Calculated properties

crystal & space group & case & method & result \\
\hline
Cd$_5$ZnTe$_6$ & P31m, #157 & (10$\bar{1}$0) slab, 13.6 Å film & PBEsol & surface electron affinity 3.9 eV \\
ordered MgAl$_{0.5}$In$_{1.5}$Te$_4$ & C2, #5 & - & PBEsol & average volume per atom 34 Å3/atom \\